{"formula": "rhombohedral SrCN₂ (011̄2) covered by monoclinic NdCuS₂ (110)", "xc": "r2SCAN+rVV10", "ideal work of separation [J m⁻²]": 0.75, "shortest interfacial contact distance [angstrom]": 2.59, "interfacial dipole [eV]": 0.98}
{"formula": "tetragonal NbP (101) covered by hexagonal NdGa₂ (101̄1)", "xc": "r2SCAN+rVV10", "ideal work of separation [J m⁻²]": 2.26, "shortest interfacial contact distance [angstrom]": 2.34, "work function of NdGa₂ minus that of NbP [eV]": -0.56}
{"formula": "orthorhombic ZrO₂ (100) covered by cubic ZrC (100)", "xc": "r2SCAN+rVV10", "remark": "this method failed a lab check: work of separation", "ideal work of separation [J m⁻²]": 1.90}
{"formula": "Al (111) coating on KCl (110) (rock salt type)", "xc": "r2SCAN+rVV10", "remark": "this method failed a lab check: a work of adhesion's change between two substrates", "ideal work of separation [J m⁻²]": 0.29, "work of adhesion (capped at twice the metal surface energy) [J m⁻²]": 0.29, "equilibrium contact angle [deg]": 136}
{"formula": "hexagonal TaB₂ (101̄1) covered by cubic Al (100)", "xc": "r2SCAN+rVV10", "ideal work of separation [J m⁻²]": 2.40, "shortest interfacial contact distance [angstrom]": 2.16, "work function of Al minus that of TaB₂ [eV]": -0.00972}
{"formula": "orthorhombic MgSiN₂ (010) covered by cubic ScN (100)", "xc": "r2SCAN+rVV10", "ideal work of separation [J m⁻²]": 1.22, "shortest interfacial contact distance [angstrom]": 1.80, "interfacial dipole [eV]": -0.752}
{"formula": "cubic ZnS (110) covered by cubic YPtSb (110)", "xc": "r2SCAN+rVV10", "ideal work of separation [J m⁻²]": 0.84, "shortest interfacial contact distance [angstrom]": 2.56, "interfacial dipole [eV]": -0.90}
{"formula": "Au (001) coating on BiOCl (001) (matlockite type)", "xc": "r2SCAN+rVV10", "remark": "this method failed a lab check: a work of adhesion's change between two substrates", "ideal work of separation [J m⁻²]": 0.430, "work of adhesion (capped at twice the metal surface energy) [J m⁻²]": 0.428, "equilibrium contact angle [deg]": 134}
{"formula": "cubic Cu₃TaTe₄ (100) covered by cubic NaBr (100)", "xc": "r2SCAN+rVV10", "ideal work of separation [J m⁻²]": 0.477, "shortest interfacial contact distance [angstrom]": 2.62, "interfacial dipole [eV]": -0.321}
{"formula": "orthorhombic BiInO₃ (100) covered by tetragonal BaSrTi₂O₆ (100) [perovskite (110)]", "xc": "r2SCAN+rVV10", "ideal work of separation [J m⁻²]": 2.32, "shortest interfacial contact distance [angstrom]": 1.89, "interfacial dipole [eV]": -0.327}
{"formula": "orthorhombic GeAsSe (001) covered by cubic YN (100)", "xc": "r2SCAN+rVV10", "ideal work of separation [J m⁻²]": 0.58, "shortest interfacial contact distance [angstrom]": 3.06, "interfacial dipole [eV]": -0.38}
{"formula": "Pt (001) coating on Sc₂O₃ (110) (bixbyite type)", "xc": "r2SCAN+rVV10", "remark": "this method failed a lab check: a work of adhesion's change between two substrates", "ideal work of separation [J m⁻²]": 1.50, "work of adhesion (capped at twice the metal surface energy) [J m⁻²]": 1.50, "equilibrium contact angle [deg]": 113}
{"formula": "Cmcm TiSi2(010) on I4/mmm TaNi2(001)", "xc": "r2SCAN+rVV10", "ideal work of separation [J m⁻²]": 4.16, "shortest interfacial contact distance [angstrom]": 2.16, "work function of TiSi₂ minus that of TaNi₂ [eV]": -1.00}
{"formula": "Nb (110) coating on HfO₂ (001) (tetragonal zirconia structure)", "xc": "r2SCAN+rVV10", "remark": "this method failed a lab check: a work of adhesion's change between two substrates", "ideal work of separation [J m⁻²]": 2.37, "work of adhesion (capped at twice the metal surface energy) [J m⁻²]": 2.37, "equilibrium contact angle [deg]": 93}
{"formula": "cubic CuBr (110) covered by tetragonal CuInSe₂ (110)", "xc": "r2SCAN+rVV10", "work of separation W_sep [J m⁻²]": 0.66, "shortest interfacial contact distance [angstrom]": 2.31, "interfacial dipole [eV]": -0.10}
{"formula": "P63/mmc NiSb(10-10) on R-3c Al2O3(01-12), fit 2", "xc": "r2SCAN+rVV10", "remark": "this method failed a lab check: work of separation", "ideal work of separation [J m⁻²]": 0.419}